DFT results

* monoclinic Zn₃Al (space group C2/m), (010) biaxial strain, ε∥ = +2%, ε⊥ = 0: PBEsol (remark: doubtful) strain energy Es 7.535 meV/atom
* LaTi₁.₅Cr₀.₅Al₂₀ (space group Fd3̄m), randomly mixed alloy: r²SCAN atomic volume 16.9 Å^3/atom
* Cl in Cu at 500 K: r²SCAN GB segregation free energy -1.10 eV, segregation energy at the most favourable site -1.34 eV, volume change per solute atom 8.57 Å3
* CrNi6Au (space group P4/mmm): r²SCAN theoretical Eg 0.00 eV
* cubic RhPtSb (space group F4̄3m): r²SCAN 4d-projected local density of states at the Fermi level per eV per rhodium atom 1.18, 5d-projected local density of states at the Fermi level per eV per platinum atom 0.53, 5s-projected local density of states at the Fermi level per eV per antimony atom 0.041, 5p-projected local density of states at the Fermi level per eV per antimony atom 0.47
* Ca2PdIn (space group R3m): r2SCAN+rVV10 bulk resistivity times mean free path along the axis where the product is largest 38.1 ×10⁻¹⁶ Ω m²
* trigonal NaCaNpCl₆ (space group P3̄1c): r2SCAN+U average Bader volume of Na 10.2 Å3, average Bader volume of Ca 13.1 Å3, average Bader volume of Np 21.4 Å3, average Bader volume of Cl 35.6 Å3
* NaTl2In3Cl6 (space group C2/m): r2SCAN+rVV10 formation energy relative to the convex hull 67 meV/atom, cohesive energy 3.02 eV atom⁻¹, crystallographic density Dx 4.82 g/cm³, ΔEf with SOC -1.182 eV atom⁻¹